CrMoNi8 (P4/m) was studied in optB88-vdW, where its electronic DOS in a window of about ±0.4 eV centered on the Fermi energy equals 1.274 states/eV per atom and its mixing energy relative to CrNi4 and MoNi4 in the I4/m structure equals 4.801 meV atom⁻¹.

Within GGA-PBEsol, BeZnO2 (No. 122) ((100) in-plane biaxial strain of +1.5%) is found to have an average volume per atom of 9.1 Å^3/atom.